DFT results

- Cr5 Li1 S8 (Cm, no. 8): r2SCAN meta-GGA formation energy from the elements -1.08 eV per atom
- Cu2 Pt2 Ti1 (I4/mmm, no. 139): r2SCAN+rVV10 formation energy from the elements -0.30 eV per atom
- Pd3BiSb (C2/m): r2SCAN meta-GGA formation energy from the elements -0.30 eV per atom
- ScPt2Zn (P4/mmm): DFT-LDA formation energy from the elements -0.97 eV per atom
- H6 In1 Ru1 Tl1 (P312, no. 149): DFT-LDA formation energy from the elements -0.12 eV per atom
- Pd1 Pt4 S5 (Cccm, no. 66): r2SCAN meta-GGA formation energy from the elements -0.53 eV per atom
- In2 Lu1 Sc3 Zn2 (I4mm, no. 107): rev-vdW-DF2 (remark: doubtful: it includes the strain energy of another functional's geometry) formation energy from the elements -0.43 eV per atom
- La1 O6 Sb1 Sr2 (C2/m, no. 12): MS2 (remark: doubtful: it includes the strain energy of another functional's geometry) formation energy from the elements -2.81 eV per atom
- BaAuSn3 (I4mm): r2SCAN meta-GGA formation energy from the elements -0.56 eV per atom
- Pt2PbGa2 (P63/mmc): DFT-LDA formation energy from the elements -0.48 eV per atom
- Al1 In1 Y3 Zn1 (I4/mmm, no. 139): r2SCAN meta-GGA formation energy from the elements -0.50 eV per atom
- RuPdPt14 (P4/mmm): r2SCAN meta-GGA formation energy from the elements -0.01 eV per atom
- Al1 Fe1 P1 Ru1 (Pmm2, no. 25), 2/2 superlattice: GGA-PBEsol formation energy from the elements -0.34 eV per atom
- Ni6 Pb1 Sn1 (Cmmm, no. 65): AM05 formation energy from the elements -0.06 eV per atom
- Ba2 Tl1 Zn7 (P-4m2, no. 115): vdW-DF-C09 (remark: doubtful: it includes the strain energy of another functional's geometry) formation energy from the elements -0.14 eV per atom
- Sc5MgZn4 (P4/mmm): r2SCAN meta-GGA formation energy from the elements -0.33 eV per atom